We ran GAM on LaIrCoO6 [P312] and found that its volume of the unit cell is 118.5 Å³, its number of atoms in the cell is 9 and its volume per atom is 13.17 Å³.
We ran LDA on GaPbBi2 [Fm-3m] and found that its unit cell volume (16 atoms) is 432.6 Å³.